[r²SCAN] ScAuGe in F-43m: 11 component of the elastic stiffness tensor in Voigt notation = 147 GPa, 12 component of the elastic stiffness tensor in Voigt notation = 89.0 GPa, 44 component of the elastic stiffness tensor in Voigt notation = 62.2 GPa
[r2SCAN shifted to the HSE06 gap] cubic ScIrZn₄ in #216: static index of refraction (electronic only) = 4.63, optical permittivity ε_opt = 21.4, 589 nm refractive index = 5.41, energy at which direct absorption first reaches 1 per micrometre = 1.01 eV, calculated energy difference ΔE (absorption onset minus band gap) = 0.03 eV, energy at which direct absorption first reaches 10 per micrometre = 1.42 eV